Simulation summary

[rigid-ion Morse (force field)] cubic barium stannate (Pm-3m): unit cell volume (5 atoms) = 70.20 Å³
[hybrid DFT (HSE06)] Y7Mn8SbTe8O48 (P-1): unit cell volume (Z = 1) = 892.1 Å³
[r²SCAN+U] Ir2Mo3O12 (R-3c): conventional cell volume (hexagonal axes) = 1778 Å³, number of atoms in the cell = 102, volume per atom = 17.43 Å³
[DFT (r2SCAN)] ScMnPt2 (P4/mmm): unit cell volume = 63.76 Å³, number of formula units Z = 1, volume per atom = 15.94 Å³
[DFT (r2SCAN)] Os2SbAsTe2 (P21): unit-cell volume (Z = 2) = 256.2 Å³
[rev-vdW-DF2] Sn2TaSe4Te2 (C2/m): unit cell volume (18 atoms) = 506.3 Å³
[r²SCAN+rVV10] CdZn2O3 (cadmium zinc oxide) (Cc): cell volume = 311.3 Å³, number of atoms in the cell = 24
[MACE-MPA-0 (machine-learned potential)] intermetallic MnFe (P-3m1): unit cell volume (4 atoms) = 42.05 Å³
[DFT-PBEsol] Cu2SiS3 (Cmc21): cell volume V = 413.3 Å³, number of atoms in the cell = 24, volume per atom = 17.22 Å³
[DFT (r2SCAN)] Ta2Nb2CN (P3m1): unit cell volume (Z = 1) = 82.37 Å³
[DFT-PBEsol] SrMgCuSb2 (P3m1): cell volume V = 133.7 Å³, number of atoms in the cell = 5
[DFT (r2SCAN)] intermetallic WTi4 (C2/m): volume of the conventional unit cell = 167.8 Å³, number of formula units Z = 2
[r²SCAN+rVV10] Li4GeSe4 (Pnma): cell volume V (Z = 4) = 770.4 Å³
[SevenNet-l3i5+D3(BJ) (machine-learned potential)] RbAlHf2S4O2 (Cmmm): cell volume = 408.3 Å³, number of formula units Z = 2
[DFT (LDA)] intermetallic Fe2CoMn (P4/mmm): conventional cell volume = 38.84 Å³, number of atoms in the cell = 4
[r²SCAN+D3(BJ)-ATM] Zn7Se6Te (Imm2): unit cell volume = 650.3 Å³, number of atoms in the cell = 28, volume per atom = 23.22 Å³